SrOs2F11 in I4/mcm; DFT-r2SCAN; average on-site plus induced spin moment μs per Os 2.5 μ_B
CaFeRhAs2 in I-4m2; DFT-r2SCAN; average on-site plus induced spin moment μs per Fe 2.42 μ_B
BaFe2Al9 in P6/mmm; DFT-r2SCAN (remark: With all its spins parallel, the crystal lies 29 meV per spin above this order in r2SCAN, which is far less than in the model. So its spins don't follow the model, and none of these values can be relied on); average on-site plus induced spin moment μs per Fe 1.04 μ_B
A-site-ordered perovskite TmCu3Fe4O12 in Im-3; DFT-r2SCAN; average on-site plus induced spin moment μs per Fe 4.62 μ_B
BaFe2O(BO3)2 in R32; r2SCAN+U; average on-site plus induced spin moment μs per Fe 5 μ_B
CrZrVO6 in P42nm; r2SCAN+U; average on-site plus induced spin moment μs per Cr 3 μ_B
EuCr2As2 in I4/mmm; r2SCAN+U; average on-site plus induced spin moment μs per Eu 7.05 μ_B; average on-site plus induced spin moment μs per Cr 3.25 μ_B
Ca2CrNbO6 in Fm-3m; DFT-r2SCAN; average on-site plus induced spin moment μs per Cr 2.94 μ_B
Fe-1212 (Sr2YCu2FeO7) in Ima2; DFT-r2SCAN; average on-site plus induced spin moment μs per Cu 0.64 μ_B; average on-site plus induced spin moment μs per Fe 4.76 μ_B
RbLi4Ag3F12 in Im-3; DFT-r2SCAN; average on-site plus induced spin moment μs per Ag 0.66 μ_B
GaCrVO6 in P4_2nm; r2SCAN+U; average on-site plus induced spin moment μs per Cr 2 μ_B
Cu2RuO5 in C2/m; DFT-r2SCAN; average on-site plus induced spin moment μs per Ru 1.43 μ_B
CuFeBr2Cl2 in P1; r2SCAN+U+rVV10; average on-site plus induced spin moment μs per Fe 5 μ_B
RbGd(SeO4)2 in C2/m; DFT-r2SCAN; average on-site plus induced spin moment μs per Gd 7 μ_B
SrIrF6 in P-1; DFT-r2SCAN (remark: Some of its fitted couplings may be false, so none of these values can be relied on); average on-site plus induced spin moment μs per Ir 1 μ_B
MnAl5 in Pmma; DFT-r2SCAN; average on-site plus induced spin moment μs per Mn 2.34 μ_B
Sr2TaMoO6 in I4/m; DFT-r2SCAN; average on-site plus induced spin moment μs per Mo 2.84 μ_B
NiSnF6 in R-3; r2SCAN+U; average on-site plus induced spin moment μs per Ni 2 μ_B
MnCN2 in R-3m; DFT-r2SCAN; average on-site plus induced spin moment μs per Mn 4.92 μ_B